With r2SCAN with HSE06 band edges, we obtain for Nb3Co on amorphous SiO2 (remark: a learned potential made the glass; doubtful) a Schottky barrier Φ_p of 5.404 eV.

Calculations on P4/mmm SrNb4O6(001) on R-3m Bi2Se3(0001) with r2SCAN+rVV10 with HSE06 band edges (remark: this method failed a lab check: a barrier's change between two metals on one substrate) yield a Schottky barrier Φ_p of 1.49 eV.